Computed values

We ran EAM (force field) on body-centered cubic Na (-1% biaxial strain in the (110) plane) and found that its strain energy per atom is 0.370 meV per atom and its mean biaxial stress (tension positive) is -0.153 GPa.
In experiments on HNaO (rhombic, Cmcm), the formation enthalpy is -425 kJ/mol (298 K). When HNaO (space group R3m) is calculated with r2SCAN, the formation energy from the elements is -1.4 eV per atom.
When beta-brass (CuZn) (-1% biaxial strain in the (111) plane) is calculated with r2SCAN (remark: without LO-TO splitting), the highest Γ-point phonon frequency is 220 cm⁻¹.
When a sheet of graphite (C) (space group P63/mmc) (2 layers) is calculated with LDA, the cleavage energy is 0.1 J/m^2.
We ran r2SCAN+rVV10 on ClNbS (space group P63mc) (temperature: 300) and found that its relative weight of four-phonon processes in the scattering of heat-conducting phonons at 300 K (r2SCAN Boltzmann transport) is 3 % and its cutoff MFP giving half of the total lattice thermal conductivity at 300 K by the BTE with the r2SCAN meta-GGA is 99.4 nm.
We ran r2SCAN+rVV10 on GaAlSb2 (space group I-42d) and found that its magnetic moment is 0.0 μB per atom.
When I3SrTl (space group Pnma) (gap: HSE06) is calculated with the Bethe-Salpeter equation (on r2SCAN's bands), the Bethe-Salpeter binding energy E_b of the first singlet exciton is 0.434 eV, the E(first bright exciton) − E(S_1) is 42 meV, the energy of the first non-dark singlet exciton relative to the lowest singlet is 42 meV, the total oscillator strength f_tot of the first bright exciton is 0.63 per nm³, the polarization-maximized oscillator strength of the lowest bright excitonic transition is 1.9 per nm³ and the energy of the lowest singlet exciton relative to the lowest triplet is 291.8 meV.
When Sr2PbTeO6 (space group C2/m) is calculated with DD-r2SCANH with spin-orbit coupling, the calculated energy band gap is 3.9 eV.
We ran r2SCAN on CdGeK2O4 (space group I-4) and found that its E_ST (hole) is 0.78 eV and its STH level depth is 1.88 eV.
We ran r2SCAN on NiS2Zr (space group Pnma) and found that its volume is 17 Å3/atom.
We ran PBE on α-quartz SiO2 (space group P3121) (-0.5% biaxial strain in the (0001) plane) and found that its strain energy per atom is 0.217 meV per atom and its mean biaxial stress (tension positive) is -0.397 GPa.
We ran PBE+D3 on the (100) surface of rutile SnO2 (space group P42/mnm) (4.8 Å film) and found that its surface energy γ is 1.3 J/m^2.
We ran r2SCAN on AsCaNa (space group F-43m) and found that its electronic part of the relative permittivity at the r²SCAN level is 5.71.
We ran LDA on fluorite-type NbH2 (space group Fm-3m) and found that its elastic stiffness coefficient c44 is 89.90 GPa, its VRH Poisson's ratio is 0.318, its speed of sound (longitudinal, polycrystalline) is 6.686 km s⁻¹, its transverse elastic wave velocity in the polycrystal is 3.452 km s⁻¹ and its elastic Debye temperature θ_D is 586.3 K.
We ran r2SCAN on AsNaPt (space group P63/mcm) and found that its volumetric mass density is 7.50 g/cm3, its cohesive energy (E_coh) is 3.76 eV per atom and its density of states at the Fermi energy is 0.34 per eV per atom.
We ran PET-OMAD-S (machine-learned potential) on Hf3NbB8 (space group P6/mmm) and found that its volume is 10 Å3/atom.
Experimentally, Br2Cd (R-3m) has a band gap of 4.5 eV. We ran LDA on CdCl2-type Br2Cd and found that its calculated energy band gap is 2.4 eV.
We ran r2SCAN+rVV10 on O3Rb2Si (space group Cmcm) and found that its magnetic moment is 0.0 μB per atom.
We ran r2SCAN on Bi3Sb5 (space group R3m) (remark: doubtful: the gap is so narrow that the bands may be crossed or inverted) and found that its calculated energy band gap is 0.1 eV.
When Lu3SbF12 (space group Pm) is calculated with r2SCAN, the volumetric mass density is 7.38 g/cm3, the signed distance to the hull of all other phases (positive above) is 30 meV per atom and the cohesive energy (E_coh) is 5.51 eV per atom.
When Br2GeLa2 (space group R-3m) is calculated with r2SCAN+rVV10, the volumetric mass density is 5.07 g/cm3, the signed distance to the hull of all other phases (positive above) is -5 meV per atom and the cohesive energy (E_coh) is 4.83 eV per atom.
We ran r2SCAN+rVV10, at 0 K, by one route on NbI3Cl2 (space group Imm2) and found that its P_sp is 26.7 μC/cm2.
When Li2FeGeO4 (space group Pmn21) is calculated with r2SCAN+U, the volumetric mass density is 3.93 g/cm3 and the signed distance to the hull of all other phases (positive above) is -21 meV per atom.
We ran r2SCAN on BePtSi (space group P4/nmm) and found that its volumetric mass density is 8.99 g/cm3, its cohesive energy (E_coh) is 5.11 eV per atom and its density of states at the Fermi energy is 0.375 per eV per atom.